First-principles data

compound; space group; functional; remark; result
baddeleyite-type TiO2; P21/c; DFT (LDA); -; net moment m per formula unit 0.00 μB
monoclinic Rb4TeI7; C2/m; r²SCAN+rVV10; -; total magnetic moment 0.00 μB/formula unit
MnNi14Al; P4/mmm; DFT-r2SCAN; -; M_tot 12.37 μB per formula unit
orthorhombic CuYb2BaO5; Pnma; r²SCAN+U; in its own antiferromagnetic order; total magnetic moment 0.00 μB per formula unit
orthorhombic Ni5KGe3; Cmcm; DFT-r2SCAN; -; M_tot 0.00 μB per formula unit
Ti2MnFe; P4/mmm; vdW-DF-C09; -; total spin moment per formula unit 0.51 μB
rhombohedral Ta2AgNaO6; R3; DFT-r2SCAN; -; magnetic moment 0.00 μB per formula unit
monoclinic Ta2Lu3NaRb4O12; P2_1; r²SCANh; -; M_tot 0.00 μB per formula unit
trigonal InZn2N; P3m1; DFT-r2SCAN; -; magnetic moment per formula unit 0.00 μB
K2MoTe4; I-42m; DFT-PBE; -; magnetic moment 0.00 μB per formula unit
orthorhombic vanadium hemicarbide; Pnma; DFT-r2SCAN; -; M_tot 0.00 μB per formula unit
cubic Cr3NbC4; Pm-3m; BEEF-vdW; another spin order may be lower; magnetic moment per formula unit 5.47 μB